Computed values

orthorhombic ordered Mg0.5Zn0.5Al2 in Pmmm
functional: r²SCAN
number of electrons in occupied 3d states per Zn atom: 9.9
DOS-weighted average of E − EF over occupied Zn 3d states: -7.90 eV
number of electrons in occupied 3p states per Al atom: 2.4
DOS-weighted average of E − EF over occupied Al 3p states: -4.06 eV

monoclinic Tl2CaOsO6 in C2/m
functional: r²SCAN
number of electrons in occupied 6s states per Tl atom: 1.8
DOS-weighted average of E − E_VBM over occupied Tl 6s states: -3.39 eV
number of electrons in occupied 6p states per Tl atom: 0.5
DOS-weighted average of E − E_VBM over occupied Tl 6p states: -3.36 eV
number of electrons in occupied 5d states per Os atom: 4.6
DOS-weighted average of E − E_VBM over occupied Os 5d states: -6.28 eV

tetragonal Nb2PdAu in P4/mmm
functional: r²SCAN
number of electrons in occupied 4d states per Nb atom: 4.3
DOS-weighted average of E − EF over occupied Nb 4d states: -2.25 eV
number of electrons in occupied 4d states per Pd atom: 9.2
DOS-weighted average of E − EF over occupied Pd 4d states: -3.65 eV
number of electrons in occupied 5d states per Au atom: 9.5
DOS-weighted average of E − EF over occupied Au 5d states: -5.59 eV

rhombohedral Cs4CeAc3S8 in R-3m
functional: r2SCAN+rVV10
number of electrons in occupied 5f states per Ac atom: 0.4
DOS-weighted average of E − E_VBM over occupied Ac 5f states: -2.64 eV
number of electrons in occupied 3p states per S atom: 4.9
DOS-weighted average of E − E_VBM over occupied S 3p states: -2.72 eV

rhombohedral Sc2S3 in R-3
functional: r²SCAN
number of electrons in occupied 3d states per Sc atom: 1.6
number of electrons in occupied 3p states per S atom: 4.8
DOS-weighted average of E − E_VBM over occupied S 3p states: -2.14 eV

LaI4 in P-1
functional: r2SCAN+rVV10
number of electrons in occupied 5d states per La atom: 1.8
number of electrons in occupied 4f states per La atom: 0.2
DOS-weighted average of E − E_VBM over occupied La 4f states: -0.94 eV
number of electrons in occupied 5p states per I atom: 5.2
DOS-weighted average of E − E_VBM over occupied I 5p states: -1.50 eV

orthorhombic CsZnPdF5 in Imma
functional: r²SCAN
number of electrons in occupied 2p states per F atom: 5.7
DOS-weighted average of E − E_VBM over occupied F 2p states: -4.81 eV

orthorhombic LaTiAsO2 in Cmcm
functional: r²SCAN
number of electrons in occupied 5d states per La atom: 1.3
DOS-weighted average of E − EF over occupied La 5d states: -4.13 eV
number of electrons in occupied 4f states per La atom: 0.2
DOS-weighted average of E − EF over occupied La 4f states: -3.08 eV
number of electrons in occupied 3d states per Ti atom: 2.4
DOS-weighted average of E − EF over occupied Ti 3d states: -3.36 eV

monoclinic Cd2UO5 in C2/c
functional: r²SCAN
number of electrons in occupied 2p states per O atom: 4.8
DOS-weighted average of E − E_VBM over occupied O 2p states: -2.02 eV

kappa-Zr9Re4B
functional: r²SCAN
number of electrons in occupied 4d states per Zr atom: 3.0
DOS-weighted average of E − EF over occupied Zr 4d states: -1.85 eV
number of electrons in occupied 5d states per Re atom: 5.9
DOS-weighted average of E − EF over occupied Re 5d states: -2.70 eV
number of electrons in occupied 2p states per B atom: 2.7
DOS-weighted average of E − EF over occupied B 2p states: -2.18 eV

NaCl-type SnAs
functional: r²SCAN
number of electrons in occupied 5s states per Sn atom: 1.6
DOS-weighted average of E − EF over occupied Sn 5s states: -6.87 eV
number of electrons in occupied 5p states per Sn atom: 2.1
number of electrons in occupied 4s states per As atom: 1.7
DOS-weighted average of E − EF over occupied As 4s states: -10.85 eV
number of electrons in occupied 4p states per As atom: 3.6

cubic Co4AlSe8 in F-43m
functional: r²SCAN
number of electrons in occupied 3d states per Co atom: 7.7
DOS-weighted average of E − EF over occupied Co 3d states: -1.46 eV
number of electrons in occupied 3p states per Al atom: 1.7
number of electrons in occupied 4p states per Se atom: 4.4
DOS-weighted average of E − EF over occupied Se 4p states: -3.32 eV

tetragonal Ba10NiTi8NbO30 in I4/mmm
functional: r2SCAN+U
number of electrons in occupied 5p states per Ba atom: 5.9
DOS-weighted average of E − EF over occupied Ba 5p states: -10.09 eV
number of electrons in occupied 3d states per Ni atom: 8.1
DOS-weighted average of E − EF over occupied Ni 3d states: -3.25 eV
number of electrons in occupied 3d states per Ti atom: 2.0
DOS-weighted average of E − EF over occupied Ti 3d states: -2.89 eV

tetragonal Sc3Ru4Ga in P4/mmm
functional: r²SCAN
number of electrons in occupied 3d states per Sc atom: 1.8
DOS-weighted average of E − EF over occupied Sc 3d states: -1.85 eV
number of electrons in occupied 4d states per Ru atom: 7.5
DOS-weighted average of E − EF over occupied Ru 4d states: -1.76 eV
number of electrons in occupied 4s states per Ga atom: 1.1
DOS-weighted average of E − EF over occupied Ga 4s states: -7.03 eV

monoclinic C10H13ClN4O in Cc
functional: r2SCAN+rVV10
number of electrons in occupied 2p states per N atom: 3.7
DOS-weighted average of E − E_VBM over occupied N 2p states: -4.35 eV
number of electrons in occupied 3p states per Cl atom: 5.1
DOS-weighted average of E − E_VBM over occupied Cl 3p states: -3.34 eV

hexagonal Y5Pt3 in P63/mcm
functional: r²SCAN
number of electrons in occupied 4d states per Y atom: 2.0
DOS-weighted average of E − EF over occupied Y 4d states: -2.27 eV
number of electrons in occupied 5d states per Pt atom: 9.0
DOS-weighted average of E − EF over occupied Pt 5d states: -3.68 eV

Ba6Bi2AsN in P21/c
functional: r2SCAN+rVV10
number of electrons in occupied 5p states per Ba atom: 6.0
DOS-weighted average of E − E_VBM over occupied Ba 5p states: -13.45 eV
number of electrons in occupied 6s states per Bi atom: 1.8
DOS-weighted average of E − E_VBM over occupied Bi 6s states: -9.65 eV
number of electrons in occupied 6p states per Bi atom: 4.8
DOS-weighted average of E − E_VBM over occupied Bi 6p states: -1.15 eV

Yb2CoOsO6 in P-1
functional: r2SCAN+U
number of electrons in occupied 5d states per Os atom: 5.4
DOS-weighted average of E − EF over occupied Os 5d states: -5.30 eV
number of electrons in occupied 2p states per O atom: 5.0
DOS-weighted average of E − EF over occupied O 2p states: -4.98 eV